Within r2SCAN, Fe6AlSi5 (space group Immm) is found to have a plasma frequency ωp of 4.42 eV, an rms band velocity at the Fermi level of 7.56 ×10⁵ m/s, a product of resistivity and mean free path of 19.2 ×10⁻¹⁶ Ω m², an ωp,min of 4.37 eV, a maximum plasma frequency of 4.45 eV and a ρλ product along the best axis of 18.9 ×10⁻¹⁶ Ω m².
Within r2SCAN, ZrFeSi (space group P4/nmm) is found to have a plasma frequency ωp of 3.55 eV, an rms band velocity at the Fermi level of 4.09 ×10⁵ m/s, a product of resistivity and mean free path of 16.9 ×10⁻¹⁶ Ω m², an ωp,min of 3.37 eV, a maximum plasma frequency of 3.63 eV and a ρλ product along the best axis of 16.1 ×10⁻¹⁶ Ω m².
Zr20Ge13 (space group #10) was studied in r2SCAN, where its plasma frequency ωp equals 2.23 eV, its rms band velocity at the Fermi level equals 2.84 ×10⁵ m/s, its product of resistivity and mean free path equals 30.6 ×10⁻¹⁶ Ω m², its ωp,min equals 1.73 eV, its maximum plasma frequency equals 2.96 eV and its ρλ product along the best axis equals 19.4 ×10⁻¹⁶ Ω m².
VFeCoZn (space group F-43m) was studied in r2SCAN, where its plasma frequency ωp equals 2.83 eV, its rms band velocity at the Fermi level equals 3.09 ×10⁵ m/s and its product of resistivity and mean free path equals 20.5 ×10⁻¹⁶ Ω m².